Simulation summary

Task: estimate the PBE result for Ho2Co3Si10 in P4/mbm.
Answer: unit cell volume 445.8 Å³ and number of formula units Z 2